First-principles data

trigonal AsMgMnO₆ (space group P3̄1c); r2SCAN+U; quadrupole coupling size (Mn): 12.4 MHz; highest NQR line (Mn): 3.73 MHz; field gradient Vzz (As): 1.76 ×10²¹ V/m²; field gradient's asymmetry (As): 0.00; quadrupole coupling size (As): 13.2 MHz; highest NQR line (As): 6.61 MHz
tetragonal CuFr₅O₂Te (space group P4/mmm); r2SCAN+rVV10; quadrupole coupling size (O): 3.51 MHz; highest NQR line (O): 1.05 MHz; field gradient Vzz (Te): -0.162 ×10²¹ V/m²; field gradient's asymmetry (Te): 0.00
tetragonal Ag₃InLa₂Zn₄ (space group P4̄m2); r²SCAN; quadrupole coupling size (In): 169 MHz; highest NQR line (In): 28.2 MHz
tetragonal ordered NiPtGe₀.₅Si₀.₅ (space group P4mm); r²SCAN; quadrupole coupling size (Ge): 21.3 MHz; highest NQR line (Ge): 3.55 MHz; field gradient Vzz (Si): -2.29 ×10²¹ V/m²; field gradient's asymmetry (Si): 0.00
Sc2ZrPd4Si4 (space group Immm); r²SCAN; quadrupole coupling size (Zr): 12.0 MHz; highest NQR line (Zr): 3.48 MHz; field gradient Vzz (Pd): -3.91 ×10²¹ V/m²; field gradient's asymmetry (Pd): 0.26; quadrupole coupling size (Pd): 62.5 MHz; highest NQR line (Pd): 18.5 MHz
Ba2CuWO6 (space group I4/mmm); r²SCAN; quadrupole coupling size (Cu): 84.0 MHz; highest NQR line (Cu): 42.0 MHz; field gradient Vzz (W): -16.8 ×10²¹ V/m²; field gradient's asymmetry (W): 0.03
rhombohedral AsCdSbSn (space group R3m); r2SCAN+rVV10; quadrupole coupling size (Sb): 208 MHz; highest NQR line (Sb): 62.4 MHz; field gradient Vzz (As): 18.3 ×10²¹ V/m²; field gradient's asymmetry (As): 0.00; quadrupole coupling size (As): 138 MHz; highest NQR line (As): 69.0 MHz
Y4SbAsSe2 (space group P2/m); r2SCAN+rVV10; quadrupole coupling size (As): 11.8 MHz; highest NQR line (As): 6.00 MHz
monoclinic BiKO₈Te₂ (space group C2/c); r²SCAN; quadrupole coupling size (Bi): 91.0 MHz; highest NQR line (Bi): 14.8 MHz; field gradient Vzz (Te): 12.1 ×10²¹ V/m²; field gradient's asymmetry (Te): 0.86
monoclinic CaMg₁₁Zn (space group C2/m); r²SCAN; quadrupole coupling size (Zn): 4.28 MHz; highest NQR line (Zn): 1.28 MHz
orthorhombic LaMgSc₂ (space group Immm); r²SCAN; quadrupole coupling size (Sc): 7.70 MHz; highest NQR line (Sc): 1.65 MHz; field gradient Vzz (Mg): -0.60 ×10²¹ V/m²; field gradient's asymmetry (Mg): 0.96; quadrupole coupling size (Mg): 2.90 MHz; highest NQR line (Mg): 0.772 MHz
hexagonal InRhTi (space group P6̄2m); r²SCAN; quadrupole coupling size (In): 239 MHz; highest NQR line (In): 39.4 MHz
Rb3La3HfS8 (space group R-3m); r2SCAN+rVV10; quadrupole coupling size (La): 47.6 MHz; highest NQR line (La): 10.2 MHz; field gradient Vzz (Hf): 2.85 ×10²¹ V/m²; field gradient's asymmetry (Hf): 0.00; quadrupole coupling size (Hf): 232 MHz; highest NQR line (Hf): 49.7 MHz
orthorhombic Al₅PdPtSr (space group Imm2); r²SCAN; quadrupole coupling size (Pd): 9.27 MHz; highest NQR line (Pd): 2.78 MHz
cubic Co₆InLa₁₂ (space group Im3̄); r²SCAN; quadrupole coupling size (Co): 35.6 MHz; highest NQR line (Co): 7.63 MHz; field gradient Vzz (In): -0.11 ×10²¹ V/m²; field gradient's asymmetry (In): 0.21; quadrupole coupling size (In): 2.07 MHz; highest NQR line (In): 0.343 MHz
orthorhombic CHfTa (space group Pnma); r²SCAN; quadrupole coupling size (Ta): 458 MHz; highest NQR line (Ta): 98.1 MHz; field gradient Vzz (C): -0.31 ×10²¹ V/m²; field gradient's asymmetry (C): 0.39
KAuZrSe3 (space group P21/m); r2SCAN+rVV10; quadrupole coupling size (Zr): 20.3 MHz; highest NQR line (Zr): 5.83 MHz
tetragonal BLaNRu (space group P4/nmm); r²SCAN; quadrupole coupling size (Ru): 102 MHz; highest NQR line (Ru): 30.5 MHz; field gradient Vzz (B): -1.35 ×10²¹ V/m²; field gradient's asymmetry (B): 0.00; quadrupole coupling size (B): 1.33 MHz; highest NQR line (B): 0.663 MHz
tetragonal As₄CuRh₃Sr₂ (space group P4̄m2); r²SCAN; quadrupole coupling size (Cu): 6.37 MHz; highest NQR line (Cu): 3.19 MHz
Ca8Cu2Zn (space group Cm); r²SCAN; quadrupole coupling size (Zn): 3.50 MHz; highest NQR line (Zn): 1.05 MHz
LiCaRhF6 (space group P-31c); r²SCAN; quadrupole coupling size (Ca): 1.23 MHz; highest NQR line (Ca): 0.263 MHz; field gradient Vzz (Rh): -1.00 ×10²¹ V/m²; field gradient's asymmetry (Rh): 0.00; field gradient Vzz (F): 13.8 ×10²¹ V/m²; field gradient's asymmetry (F): 0.25
Sr3La3MgTe8 (space group R-3m); r2SCAN+rVV10; quadrupole coupling size (La): 15.6 MHz; highest NQR line (La): 3.09 MHz; field gradient Vzz (Mg): -0.07 ×10²¹ V/m²; field gradient's asymmetry (Mg): 0.00; quadrupole coupling size (Mg): 0.330 MHz; highest NQR line (Mg): 0.099 MHz
Ta2MnCo9 (space group P4/mmm); r²SCAN; quadrupole coupling size (Mn): 5.33 MHz; highest NQR line (Mn): 1.60 MHz
monoclinic Ba₃Mo₂O₉Zn (space group C2); r2SCAN+U; quadrupole coupling size (Mo): 2.28 MHz; highest NQR line (Mo): 0.675 MHz